{"formula": "Hf3Te4", "sg": "P63/m", "xc": "DFT-r2SCAN", "G-modulus [GPa]": 31, "E [GPa]": 79}
{"formula": "YbSiO3", "sg": "Pm-3m", "xc": "DFT-HSE06", "calculated Eg^dir [eV]": 1.55, "calculated SOC-corrected band gap [eV]": 0.91, "calculated SOC-corrected minimum direct gap [eV]": 0.91}
{"formula": "InAu2Sb", "sg": "Pm", "case": "+1.5% uniaxial strain along [010], other dimensions held", "xc": "WC", "calculated band-gap energy [eV]": 0.0}
{"formula": "LaAuZnIn", "sg": "F-43m", "xc": "DFT-r2SCAN", "ε2^inter(0.5 eV)": 22, "ε2^inter(0.75 eV)": 30, "ε2^inter(1 eV)": 36, "ε2^inter(1.25 eV)": 45, "ε2^inter(1.5 eV)": 33, "ε2^inter(2 eV)": 12}
{"formula": "In7GaO12", "sg": "C2/c", "xc": "DFT-r2SCAN", "mean net atomic charge of In from Bader analysis [e]": 1.95, "mean net atomic charge of Ga from Bader analysis [e]": 1.99, "mean net atomic charge of O from Bader analysis [e]": -1.30}
{"formula": "δ-yttrium sesquisulfide", "sg": "P2_1/m", "case": "at T = 300 K", "xc": "DFT-r2SCAN", "cutoff frequency for 50% of the phonon heat transport [cm^-1]": 46, "cutoff frequency for 90% of the phonon heat transport [cm^-1]": 120}
{"formula": "Cs2Cu3F8", "sg": "C2/m", "xc": "DFT-r2SCAN", "distance between the nearest copper and fluorine atoms [Å]": 1.88, "distance between the nearest cesium and fluorine atoms [Å]": 2.86}
{"formula": "MoIr", "sg": "P4/mmm", "xc": "DFT-r2SCAN", "electric field gradient Vzz at Mo [×10²¹ V/m²]": 1.12, "Mo-site field-gradient asymmetry parameter": 0.00, "magnitude of CQ(Mo) [MHz]": 0.598, "maximum molybdenum nuclear quadrupole resonance (NQR) frequency [MHz]": 0.179}
{"formula": "CdInGaSnAs4", "sg": "I-4", "xc": "DFT-r2SCAN", "max. Γ phonon freq. (computed cell) [cm^-1]": 243.2, "ΔE_mix vs. I-42m CdIn2SnAs4 and I-42m CdGa2SnAs4 [meV per atom]": -2.747}
{"formula": "Ta7Mo", "sg": "C2/m", "xc": "DFT-r2SCAN", "formation energy from the elements [eV per atom]": -0.1}
{"formula": "K2ZnGe2O6", "sg": "C2221", "xc": "DFT-r2SCAN", "wavenumber of the most intense Raman band [cm^-1]": 813, "area % of the strongest Raman peak": 29, "Raman scattering efficiency S of the strongest mode [×10⁻⁹ per cm per sr]": 71, "Raman efficiency summed over all modes [×10⁻⁹ per cm per sr]": 250, "⟨ε∞⟩": 2.81}
{"formula": "Be5NiTe6", "sg": "P4_2/mmc", "xc": "DFT-r2SCAN", "formation energy from the elements [eV per atom]": -0.4}
{"formula": "PdO2F5", "sg": "P1", "case": "at a pressure of 1 GPa", "xc": "r2SCAN+D3(BJ)", "V/N [Å3/atom]": 12}
{"formula": "Y2RhZn16", "sg": "R3m", "xc": "DFT-r2SCAN", "electron occupation of the 4d subshell per yttrium atom": 2.9, "occupied Y 4d band center relative to the Fermi level [eV]": -2.12, "electron occupation of the 4d subshell per rhodium atom": 8.8, "occupied Rh 4d band center relative to the Fermi level [eV]": -2.22, "electron occupation of the 3d subshell per zinc atom": 10, "occupied Zn 3d band center relative to the Fermi level [eV]": -7.70}
{"formula": "GdB3O6", "sg": "C2/c", "case": "155Gd Mössbauer spectrum", "xc": "DFT-r2SCAN", "Gd Mössbauer isomer shift with respect to a source in SmPd3 [mm/s]": 0.62, "Gd quadrupole interaction eQV_zz [mm/s]": -5.45, "electric field gradient Vzz at Gd [×10²¹ V/m²]": -12.4, "Gd-site field-gradient asymmetry parameter": 0.24}
{"formula": "chalcopyrite copper gallium disulfide", "sg": "I-42d", "xc": "r2SCAN+D3", "aggregate shear modulus [GPa]": 39.6, "effective isotropic Young modulus Y [GPa]": 103, "Poisson's ratio of a randomly oriented polycrystal": 0.308, "second-order elastic constant C11 [GPa]": 121, "second-order elastic constant C12 [GPa]": 72.4, "second-order elastic constant C13 [GPa]": 74.0}